First-principles data

According to r2SCAN+rVV10, AgSbH2Cl8 in C2/m, No. 12 has a single-crystal elastic constant C11 of 16.9 GPa, a single-crystal elastic constant C12 of 10.3 GPa, a single-crystal elastic constant C13 of 9.2 GPa, a single-crystal elastic constant C22 of 14.0 GPa, a single-crystal elastic constant C23 of 6.4 GPa and a single-crystal elastic constant C33 of 43.4 GPa.
According to r²SCAN, Li2YZrF8 in I-4, No. 82 has a local magnetic moment on Zr of 0.49 μ_B.
According to r²SCAN, Mg3PtAg2 in P-3m1, No. 164 has a 450 nm reflectance of 71 %, a 550 nm reflectance of 73 %, a 633 nm reflectance of 74 % and a 650 nm reflectance of 76 %.
According to r²SCAN, Ta4Rh3Au5 in Cm, No. 8 has a D_calc of 16.99 g/cm^3, an avg. NN distance rNN of 2.706 Å, a unit-cell parameter a of 7.679 Å, a length of lattice vector b of 8.249 Å, a lattice parameter c of 6.514 Å and a lattice angle β of the conventional cell of 107.1 degrees.
According to GGA-PBEsol, MnFe5 in P1, No. 1 (remark: doubtful: a reported test of magnetic order or of stability may not show what is said of it) has a volume of 10 Å³/atom.
At the r2SCAN+rVV10 level, Sr3AsN in P2_1/m, No. 11 shows an average Bader charge of Sr of 1.38 e, an average Bader charge of As of -2.10 e and an average Bader charge of N of -2.03 e.
At the r²SCAN level, TiNb2Mo3 in Cmmm, No. 65 shows a volume of 16 Å³/atom.
At the r²SCAN level, Sr2NiCuGe4 in Amm2, No. 38 shows an interband ε2 averaged over 800–2500 nm of 29.
According to r2SCAN+rVV10, GeNb2Te4 in P2_1/c, No. 14 has a volume of 27 Å³/atom.
At the r2SCAN+rVV10 with HSE06 band edges level, cubic ErAuSn(110) on top of trigonal SiO2(01-11) (remark: 4f levels left out) shows a valence-band offset (ErAuSn minus SiO2) of 5.16 eV and a conduction-band offset (ErAuSn minus SiO2) of -2.67 eV.
At the r²SCAN level, PdPtZn6 in P4/mmm, No. 123 shows a spectral extent of optical hyperbolicity of 0.00 eV and an interband ε2 averaged over 800–2500 nm of 19.
At the r2SCAN+D3(BJ) level, tetrafluorogermane in I-43m, No. 217 (under 2 GPa pressure) shows a softest optical mode frequency at q = 0 (negative if unstable) of 172.1 cm⁻¹.
According to r2SCAN+U, the (121) facet of orthorhombic GdVO3 (remark: with the H2O split) has a cation-site H2O adsorption energy of -1.83 eV and an adsorption energy difference (H2O minus NH3) at a metal or metalloid cation site of -0.48 eV.
At the r2SCAN+rVV10 level, Y6FeTe2 in P-62m, No. 189 shows a Fe spin moment magnitude (with SOC) of 2.59 μ_B and a net spin moment with SOC of 2.03 μB per formula unit.
According to GGA-PBEsol, Sr6SnO8 in Fm-3m has a softest optical mode frequency at q = 0 (negative if unstable) of 72.49 cm⁻¹, a mean clamped-ion dielectric constant of 3.652, an average lattice thermal conductivity at 300 K of 5.080 W m⁻¹ K⁻¹, an orientation-averaged phonon thermal conductivity at 300 K for isotopically pure material of 5.097 W m⁻¹ K⁻¹, a directionally averaged long-wavelength refractive index of 1.911 and a refractive index difference ne − no of 0.000.
According to HSE, BaSrMg2F8 in I-4, No. 82 has a computed Eg (direct) of 8.91 eV and a computed band gap with SOC of 8.86 eV.